Simulation summary

formula & space group & functional & result \\
\hline
Ra$_2$OsO$_6$ & Fm-3m, #225 & r2SCAN & calculated direct gap E$_g$^dir 1.48 eV \\
Zr2WCo3 & R-3m & r2SCAN & EFG tensor eigenvalue V$_{zz}$ for Co -1.64 ×10²¹ V/m²; electric field gradient asymmetry η at the cobalt nucleus 0.40; modulus of the cobalt nuclear quadrupole coupling e²Qq/h 16.6 MHz; highest nuclear quadrupole resonance frequency of cobalt 3.50 MHz \\
Na$_3$MoO$_3$N & Pmn2$_1$, #31 & r2SCAN & mean energy of the longitudinal polar phonons 56 meV \\
Zr$_2$TaAl & Pmmm, #47 & r2SCAN & number of 4d electrons per zirconium atom in filled states 3.1; Zr 4d-band center vs. E$_F$ (occupied states) -1.65 eV; number of 5d electrons per tantalum atom in filled states 3.9; Ta 5d-band center vs. E$_F$ (occupied states) -1.39 eV; number of 3p electrons per aluminum atom in filled states 2.3; Al 3p-band center vs. E$_F$ (occupied states) -2.31 eV \\